vdW-DF-cx gives B20 manganese monosilicide a total magnetic moment of 0.95 μB per formula unit.
GGA-PBEsol gives Fe₂Ir [C2/m, #12] (remark: doubtful: it relaxed to a cell whose proportions differ from the given one's by over 8%) a total magnetic moment of 4.55 μB per formula unit.
optB86b-vdW predicts that NbPd₂Te₃ [P2₁/m, #11] has a total magnetic moment of 0.00 μB per formula unit.
GGA-PBEsol gives Sr₂RuNbO₆ [P4/mcc, #124] (remark: another spin order may be lower) a total magnetic moment of 0.61 μB per formula unit.